Bi2O9Sr4 (space group P21/c, No. 14), V_Sr, position 4e, fractional coordinates 0.16, 0.0, 0.67, with the crystal's decomposition phases as atomic reservoirs by r2SCAN with HSE06 band edges -> formation energy at the VBM for charge state +4 -0.55 eV, formation energy at the VBM for charge state +3 -0.16 eV, formation energy at the VBM for charge state +2 0.87 eV, formation energy at the VBM for charge state +1 2.08 eV, formation energy at the VBM for charge state -1 5.84 eV, formation energy at the VBM for charge state -2 6.24 eV
ordered CdSe0.5S0.5 (space group P3m1, No. 156), Nd_Cd, Wyckoff 1a (0, 0, 0), at the chemical potential limit that most favors the defect by r2SCAN+rVV10 with HSE06 band edges -> formation energy at the VBM for charge state +1 -0.43 eV, formation energy at the VBM for charge state 0 1.28 eV
double perovskite O6Sr2WZn (space group P21/c, No. 14), Al_Zn, growth conditions giving the lowest defect formation energy by r2SCAN with HSE06 band edges (remark: further charges may be stable; The perfect crystal gains by a distortion that a defect or a carrier set off in another calculation, so it is probably unstable at 0 K, and these numbers are for the undistorted form) -> formation energy at the VBM for charge state +1 -3.23 eV
wurtz-kesterite Ag2CdS4Sn, V_Cd, growth conditions giving the lowest defect formation energy by r2SCAN+rVV10 with HSE06 band edges -> formation energy at the VBM for charge state +2 1.99 eV, formation energy at the VBM for charge state 0 1.77 eV, formation energy at the VBM for charge state -2 3.23 eV
α-SnS (space group Pnma), N on S's site, in the growth that favours it most by r2SCAN+rVV10 with HSE06 band edges -> formation energy at the VBM for charge state +1 3.05 eV, formation energy at the VBM for charge state 0 2.65 eV, formation energy at the VBM for charge state -1 2.65 eV
alpha-CuGaO2, H_i, growth conditions giving the lowest defect formation energy by r2SCAN with HSE06 band edges -> formation energy at the VBM for charge state 0 1.72 eV, formation energy at the VBM for charge state -1 4.05 eV
2H-WSe2 (space group P63/mmc), interstitial Ru, in the growth that favours it most by r2SCAN+rVV10 with HSE06 band edges -> formation energy at the VBM for charge state +2 3.09 eV, formation energy at the VBM for charge state +1 3.31 eV, formation energy at the VBM for charge state 0 3.81 eV, formation energy at the VBM for charge state -1 4.71 eV, formation energy at the VBM for charge state -2 5.91 eV
AgSe2Y (space group P212121, No. 19), Se_i, growth conditions giving the lowest defect formation energy by r2SCAN with HSE06 band edges (remark: further charges may be stable) -> formation energy at the VBM for charge state 0 0.85 eV, formation energy at the VBM for charge state -1 2.28 eV
Se4SnZn2 (space group I-4, No. 82), H_i, growth conditions giving the lowest defect formation energy by r2SCAN+rVV10 with HSE06 band edges -> formation energy at the VBM for charge state +1 0.35 eV, formation energy at the VBM for charge state -1 3.42 eV
AgC3N2H6S (space group P-1, No. 2), P_N, Wyckoff position 2i (0.24, 0.68, 0.69), chemical potentials set by the decomposition products by r2SCAN+rVV10 with HSE06 band edges (remark: further charges may be stable) -> formation energy at the VBM for charge state 0 2.17 eV
Al2As3Ga (space group Cc, No. 9), C_As, Wyckoff 4a (0.37, 0.25, 0.63), at the chemical potential limit that most favors the defect by r2SCAN with HSE06 band edges -> formation energy at the VBM for charge state 0 2.04 eV, formation energy at the VBM for charge state -1 2.09 eV
gittinsite (CaO7Si2Zr), V_Si, growth conditions giving the lowest defect formation energy by r2SCAN with HSE06 band edges -> formation energy at the VBM for charge state +3 0.88 eV, formation energy at the VBM for charge state +2 2.39 eV, formation energy at the VBM for charge state +1 4.34 eV, formation energy at the VBM for charge state 0 6.58 eV, formation energy at the VBM for charge state -1 9.10 eV
N2O3Ti3 (space group Cmcm, No. 63), F_O, at (0, 0.04, 0.12), Wyckoff 8f, μi from equilibrium with the crystal's decomposition phases by r2SCAN with HSE06 band edges (remark: further charges may be stable) -> formation energy at the VBM for charge state +1 -1.86 eV, formation energy at the VBM for charge state 0 0.86 eV
RbCdCl3 (space group Pnma), In on Cd's site, in the growth that favours it most by r2SCAN+rVV10 with HSE06 band edges (remark: further charges may be stable) -> formation energy at the VBM for charge state +1 -2.86 eV, formation energy at the VBM for charge state 0 0.81 eV, formation energy at the VBM for charge state -1 4.38 eV
CdMoTeO6 (space group P-421m), Cd on Te's site, in the growth that favours it most by r2SCAN+rVV10 with HSE06 band edges -> formation energy at the VBM for charge state 0 3.77 eV, formation energy at the VBM for charge state -1 5.82 eV, formation energy at the VBM for charge state -2 7.20 eV
S5SeSr6 (space group C2/m, No. 12), Se_i, growth conditions giving the lowest defect formation energy by r2SCAN+rVV10 with HSE06 band edges (remark: further charges may be stable) -> formation energy at the VBM for charge state +2 1.18 eV
ordered Mg0.2Cd0.8S (space group I-4, No. 82), H_i, growth conditions giving the lowest defect formation energy by r2SCAN+rVV10 with HSE06 band edges -> formation energy at the VBM for charge state +1 0.04 eV, formation energy at the VBM for charge state -1 4.18 eV
O4SnTi (space group I41md, No. 109), O_i, growth conditions giving the lowest defect formation energy by r2SCAN with HSE06 band edges (remark: further charges may be stable) -> formation energy at the VBM for charge state 0 3.20 eV, formation energy at the VBM for charge state -1 5.75 eV, formation energy at the VBM for charge state -2 7.81 eV
wurtzite AsGa (space group P63mc, No. 186), V_As, growth conditions giving the lowest defect formation energy by r2SCAN with HSE06 band edges (remark: further charges may be stable) -> formation energy at the VBM for charge state +2 2.52 eV, formation energy at the VBM for charge state +1 2.20 eV, formation energy at the VBM for charge state 0 2.85 eV, formation energy at the VBM for charge state -1 3.38 eV, formation energy at the VBM for charge state -2 4.32 eV, formation energy at the VBM for charge state -3 4.97 eV
RhGeTe (space group Pbca), I on Te's site, in the growth that favours it most by r2SCAN with HSE06 band edges (remark: further charges may be stable) -> formation energy at the VBM for charge state +1 0.84 eV, formation energy at the VBM for charge state 0 1.49 eV
MgBeSi2P4 (space group I-4), Li on Mg's site, in the growth that favours it most by r2SCAN with HSE06 band edges (remark: further charges may be stable) -> formation energy at the VBM for charge state +1 1.69 eV, formation energy at the VBM for charge state 0 1.20 eV, formation energy at the VBM for charge state -1 1.65 eV
C6H4N4O3Zn (space group P21/c, No. 14), V_C, position 4e, fractional coordinates 0.32, 0.06, 0.53, with the crystal's decomposition phases as atomic reservoirs by r2SCAN+rVV10 with HSE06 band edges -> formation energy at the VBM for charge state +1 -0.52 eV, formation energy at the VBM for charge state 0 0.80 eV, formation energy at the VBM for charge state -2 7.76 eV
pyrochlore Lu2O7Sn2, Cl_O, Wyckoff 8a (0.12, 0.12, 0.12), at the chemical potential limit that most favors the defect by r2SCAN with HSE06 band edges (remark: further charges may be stable) -> formation energy at the VBM for charge state +1 0.15 eV, formation energy at the VBM for charge state -1 8.54 eV
ordered Ba1.5Sr1.5SbN (space group P63/mmc, No. 194), V_Sb, Wyckoff 2a (0, 0, 0), at the chemical potential limit that most favors the defect by r2SCAN+rVV10 with HSE06 band edges (remark: further charges may be stable) -> formation energy at the VBM for charge state +3 -0.54 eV, formation energy at the VBM for charge state +2 -1.12 eV, formation energy at the VBM for charge state +1 -0.49 eV, formation energy at the VBM for charge state 0 0.85 eV
AsCaCu (space group P63/mmc, No. 194), Cu_i, growth conditions giving the lowest defect formation energy by r2SCAN with HSE06 band edges -> formation energy at the VBM for charge state +1 2.25 eV, formation energy at the VBM for charge state -1 2.53 eV, formation energy at the VBM for charge state -2 3.26 eV, formation energy at the VBM for charge state -3 4.28 eV
CaMgGe (space group Pnma), B on Ge's site, in the growth that favours it most by r2SCAN with HSE06 band edges -> formation energy at the VBM for charge state 0 1.74 eV, formation energy at the VBM for charge state -1 1.74 eV
BFN2Sr2 (space group Pnma, No. 62), O_N, 4c site (0.32, 0.25, 0.73), most favorable growth conditions for this defect by r2SCAN with HSE06 band edges (remark: further charges may be stable) -> formation energy at the VBM for charge state +1 -1.66 eV, formation energy at the VBM for charge state -1 4.67 eV
Al2Ca2O9Sn2 (space group Pbcn, No. 60), V_O, 8d site (0.01, 0.23, 0.93), growth conditions most favorable to the defect by r2SCAN with HSE06 band edges (remark: further charges may be stable) -> formation energy at the VBM for charge state +2 -4.14 eV, formation energy at the VBM for charge state +1 -0.93 eV, formation energy at the VBM for charge state 0 2.15 eV
Cu3NbS2Se2 (space group Cmm2, No. 35), V_Nb, growth conditions giving the lowest defect formation energy by r2SCAN with HSE06 band edges -> formation energy at the VBM for charge state -2 4.78 eV, formation energy at the VBM for charge state -3 7.39 eV, formation energy at the VBM for charge state -4 10.39 eV
monoclinic CaGa2O4, V_Ca, Wyckoff position 4e (-0.0, 0.21, 0.13), at the chemical potential limit most favorable to the defect by r2SCAN with HSE06 band edges -> formation energy at the VBM for charge state +2 2.87 eV, formation energy at the VBM for charge state 0 5.27 eV, formation energy at the VBM for charge state -1 5.81 eV, formation energy at the VBM for charge state -2 7.86 eV
Br3In (space group R-3, No. 148), V_In, growth conditions giving the lowest defect formation energy by r2SCAN+rVV10 with HSE06 band edges -> formation energy at the VBM for charge state +3 3.45 eV, formation energy at the VBM for charge state +1 3.88 eV, formation energy at the VBM for charge state 0 5.10 eV, formation energy at the VBM for charge state -1 6.91 eV, formation energy at the VBM for charge state -2 8.57 eV, formation energy at the VBM for charge state -3 11.46 eV
BeHgS2 (space group Pna21, No. 33), Be_i, growth conditions giving the lowest defect formation energy by r2SCAN with HSE06 band edges -> formation energy at the VBM for charge state +2 -0.51 eV, formation energy at the VBM for charge state 0 3.36 eV